compound	space group	system	method	remark	result
β-Sr$_2$SiO$_4$	-	O-site vacancy (V$_{\mathrm{O}}$), site 4e at 0.15 0.68 0.64	r2SCAN with HSE06 band edges	further charges may be stable	zero-phonon line for hole capture in charge state 0 3.17 eV; Franck–Condon relaxation energy on hole trapping by the 0 charge state 1.34 eV; average vibrational quantum for hole capture by a center of charge 0 66 meV; Huang–Rhys factor (lower bound) for hole capture in the 0 charge state 20.3; crossing-point barrier for nonradiative multiphonon hole capture by the center in charge state 0 0.63 eV; emission maximum assuming radiative hole capture by a center of charge 0 1.84 eV
chalcopyrite GaAlP$_2$	-	P self-interstitial (P$_{\mathrm{i}}$)	r2SCAN with HSE06 band edges	further charges may be stable	zero-phonon line for hole capture in charge state -1 1.36 eV; Franck–Condon relaxation energy on hole trapping by the -1 charge state 0.24 eV; average vibrational quantum for hole capture by a center of charge -1 38 meV; Huang–Rhys factor (lower bound) for hole capture in the -1 charge state 6.2; crossing-point barrier for nonradiative multiphonon hole capture by the center in charge state -1 1.32 eV; emission maximum assuming radiative hole capture by a center of charge -1 1.12 eV
BaGaSnH	P3m1	H-site vacancy (V$_{\mathrm{H}}$)	r2SCAN with HSE06 band edges	-	E$_{ZPL}$ (electron capture, initial charge +1) 0.46 eV; Franck–Condon shift for electron capture at charge +1 0.25 eV; mean phonon energy ħω for electron capture at q = +1 22 meV; HR factor S, lower limit (e⁻ capture, charge state +1) 11.1; classical electron capture barrier for charge state +1 0.04 eV
Ba$_2$GeO$_4$	P2$_1$/c	substitutional Sb on the Ge site (Sb$_{\mathrm{Ge}}$)	r2SCAN with HSE06 band edges	-	zero-phonon line for hole capture in charge state -1 3.24 eV; Franck–Condon relaxation energy on hole trapping by the -1 charge state 1.83 eV; emission maximum assuming radiative hole capture by a center of charge -1 1.41 eV; emission linewidth at 300 K for hole capture by the -1 charge state 0.75 eV